Simulation summary

We ran r2SCAN with HSE06 band edges on a Mg interstitial (Mg_{i}) in BaMgO2 (barium magnesium oxide) (space group P4/nmm) (in the growth that favours it most) (remark: further charges may be stable) and found that its energy of formation for net charge +2 with the electron chemical potential at the VBM is -3.98 eV, its energy of formation for net charge +1 with the electron chemical potential at the VBM is 0.14 eV and its energy of formation for net charge 0 with the electron chemical potential at the VBM is 4.31 eV.